Calculated properties

La2Pd4Ga3Sb [P-4m2, #115] | DFT-r2SCAN | absolute value of eQV_zz/h at the antimony nucleus 201 MHz | highest Sb NQR frequency 60.4 MHz
Ba2BN2Br [R-3m] | r2SCAN+rVV10 | absolute value of eQV_zz/h at the boron nucleus 3.38 MHz | highest B NQR frequency 1.69 MHz | N-site Vzz -0.75 ×10²¹ V/m² | EFG asymmetry (N) 0.00 | absolute value of eQV_zz/h at the nitrogen nucleus 0.369 MHz | highest N NQR frequency 0.276 MHz
Nb2NiS5 [Cmcm, #63] | r2SCAN+rVV10 | absolute value of eQV_zz/h at the niobium nucleus 21.2 MHz | highest Nb NQR frequency 3.26 MHz
TaNi7As2 [I4/mmm] | DFT-r2SCAN | absolute value of eQV_zz/h at the arsenic nucleus 21.0 MHz | highest As NQR frequency 10.5 MHz
LaMgRh2 [P4/mmm, #123] | DFT-r2SCAN | absolute value of eQV_zz/h at the magnesium nucleus 4.19 MHz | highest Mg NQR frequency 1.26 MHz | Rh-site Vzz -9.07 ×10²¹ V/m² | EFG asymmetry (Rh) 0.43
K2Hf2O5 [Pnna, #52] | DFT-r2SCAN | absolute value of eQV_zz/h at the hafnium nucleus 869 MHz | highest Hf NQR frequency 184 MHz
RbCuC2 [P4_2/mmc, #131] | DFT-r2SCAN | absolute value of eQV_zz/h at the copper nucleus 100 MHz | highest Cu NQR frequency 50.2 MHz | C-site Vzz -5.20 ×10²¹ V/m² | EFG asymmetry (C) 0.02
Mg2NCl [R-3m, #166] | DFT-r2SCAN | absolute value of eQV_zz/h at the nitrogen nucleus 0.476 MHz | highest N NQR frequency 0.357 MHz | Cl-site Vzz 5.80 ×10²¹ V/m² | EFG asymmetry (Cl) 0.00 | absolute value of eQV_zz/h at the chlorine nucleus 11.5 MHz | highest Cl NQR frequency 5.73 MHz
ScZrTi2Bi2 [I4mm] | DFT-r2SCAN | absolute value of eQV_zz/h at the zirconium nucleus 30.1 MHz | highest Zr NQR frequency 9.02 MHz | Ti-site Vzz -2.93 ×10²¹ V/m² | EFG asymmetry (Ti) 0.17 | absolute value of eQV_zz/h at the titanium nucleus 17.5 MHz | highest Ti NQR frequency 3.74 MHz
Ba2Pd6GaSi [C2/m, #12] | DFT-r2SCAN | absolute value of eQV_zz/h at the gallium nucleus 57.0 MHz | highest Ga NQR frequency 28.8 MHz | Si-site Vzz -4.37 ×10²¹ V/m² | EFG asymmetry (Si) 0.18
BaMg2IrGa [P4/mmm, #123] | DFT-r2SCAN | absolute value of eQV_zz/h at the magnesium nucleus 23.6 MHz | highest Mg NQR frequency 6.99 MHz | Ga-site Vzz -21.2 ×10²¹ V/m² | EFG asymmetry (Ga) 0.00 | absolute value of eQV_zz/h at the gallium nucleus 87.7 MHz | highest Ga NQR frequency 43.9 MHz
Sr2RuGa6 [P-3m1, #164] | DFT-r2SCAN | absolute value of eQV_zz/h at the ruthenium nucleus 6.93 MHz | highest Ru NQR frequency 2.08 MHz | Ga-site Vzz -8.91 ×10²¹ V/m² | EFG asymmetry (Ga) 0.12 | absolute value of eQV_zz/h at the gallium nucleus 36.8 MHz | highest Ga NQR frequency 18.5 MHz
CuMg14VO16 [Pmmm, #47] | r2SCAN+U | absolute value of eQV_zz/h at the vanadium nucleus 7.07 MHz | highest V NQR frequency 1.48 MHz
C13H10Br2N2O [C2/c, #15] | r2SCAN+rVV10 | absolute value of eQV_zz/h at the nitrogen nucleus 4.40 MHz | highest N NQR frequency 3.63 MHz | Br-site Vzz 73.4 ×10²¹ V/m² | EFG asymmetry (Br) 0.11 | absolute value of eQV_zz/h at the bromine nucleus 548 MHz | highest Br NQR frequency 274 MHz
K2NiF4-type Sr2MnO4 | r2SCAN+U | absolute value of eQV_zz/h at the manganese nucleus 29.3 MHz | highest Mn NQR frequency 8.78 MHz
BaGaAl [P4/nmm, #129] | DFT-r2SCAN | absolute value of eQV_zz/h at the gallium nucleus 0.933 MHz | highest Ga NQR frequency 0.467 MHz | Al-site Vzz -1.65 ×10²¹ V/m² | EFG asymmetry (Al) 0.00 | absolute value of eQV_zz/h at the aluminum nucleus 5.85 MHz | highest Al NQR frequency 1.76 MHz